First-principles data

Lu$_2$ThS$_4$ [#10] / r²SCAN / unit cell volume: 166.2 Å³ / number of atoms in the cell: 7 / volume per atom: 23.74 Å³
Mg$_2$Rh$_4$Pt$_2$B [#139] / r²SCAN / unit cell volume (Z = 2): 251.5 Å³
Fr$_3$Sr$_2$F$_7$ [#139] / r²SCAN / unit cell volume: 565.7 Å³ / number of atoms in the cell: 24
Zn$_5$STe$_4$ [#160] / PBE / unit cell volume (hexagonal axes): 828.0 Å³ / number of formula units Z: 3
rutile MoO2 [P42/mnm] / MACE-MPA-0 (machine-learned potential) / unit cell volume: 73.18 Å³ / number of atoms in the cell: 6 / volume per atom: 12.20 Å³
K$_2$MnF$_2$Cl$_4$ [#139] / WC / unit cell volume: 407.8 Å³ / number of formula units Z: 2
2H-NbTe2 [P63/mmc] / LDA / unit cell volume (6 atoms): 146.2 Å³
Ga$_2$CO [#115] / LDA / unit cell volume (4 atoms): 47.74 Å³
GePb$_7$ [#215] / PET-OMat-S (machine-learned potential) / unit cell volume (8 atoms): 325.7 Å³ / volume per atom: 40.72 Å³
TaHg$_3$ [#221] / r²SCAN / unit cell volume: 79.80 Å³ / number of atoms in the cell: 4
Ba$_2$H$_2$O$_2$ClBr [#156] / AM05 / unit cell volume: 181.2 Å³ / number of formula units Z: 1
monoclinic Cu$_2$GeS$_3$ / r²SCAN / unit cell volume: 438.3 Å³ / number of formula units Z: 4 / volume per atom: 18.26 Å³
LaNiZnAl [#160] / r2SCAN+rVV10 / unit cell volume (hexagonal axes): 237.7 Å³ / number of formula units Z: 3
TaMoSe$_3$Te [#156] / optB88-vdW / unit cell volume: 140.9 Å³ / number of formula units Z: 1
anti-K2NiF4-type Ca$_4$As$_2$O / LDA / unit cell volume (14 atoms): 299.5 Å³ / volume per atom: 21.39 Å³
Fr5AuBr4 [I4/mmm] / PBEsol / unit cell volume (Z = 2): 975.6 Å³